Computed values

crystal	symmetry	functional	cell volume [Å³]	number of formula units Z	volume per atom [Å³]
HfZr2Ni4As4	Pm	SevenNet-l3i5 (machine-learned potential)	179.9	1	16.36